Calculated properties

YbAgMo<sub>2</sub>O<sub>8</sub> (I-4, no. 82) by DFT-r2SCAN -> site moments (Ag) 0.05 μB, site moments (Yb) 0.87 μB
MnFeI<sub>4</sub> (P-42c, no. 112) by r2SCAN+U+rVV10 -> site moments (Mn) 4.51 μB, site moments (Fe) -3.58 μB
MnRh<sub>4</sub>Ga<sub>3</sub> (Pmmm, no. 47) by DFT-r2SCAN -> site moments (Mn) 3.97 μB
CaGdNi<sub>2</sub>P<sub>2</sub> (P6<sub>3</sub>/mmc, no. 194) by DFT-r2SCAN -> site moments (Gd) 7.04 μB, site moments (Ni) -0.06 μB
U<sub>3</sub>Fe<sub>4</sub>Ge<sub>4</sub> (Immm, no. 71) by DFT-r2SCAN -> site moments (Fe) 2.69 μB
MnRh2IrO8 (Cmmm) by r2SCAN+U -> site moments (Mn) 2.63 μB, site moments (Rh) -0.18 μB, site moments (Ir) -0.30 μB
Sr6UO8 (Fm-3m) by r2SCAN+U -> site moments (U) 1.63 μB
YScGe (P-62m, no. 189) by DFT-r2SCAN -> site moments (Y) 0.40 μB, site moments (Sc) 0.60 μB